At the DFT-r2SCAN level, tetragonal NbWMo2 (P4/mmm, no. 123) shows an imaginary part of the interband dielectric function at 0.5 eV of 20, an imaginary part of the interband dielectric function at 0.75 eV of 20, an imaginary part of the interband dielectric function at 1 eV of 30, an imaginary part of the interband dielectric function at 1.25 eV of 35, an imaginary part of the interband dielectric function at 1.5 eV of 34 and an imaginary part of the interband dielectric function at 2 eV of 22.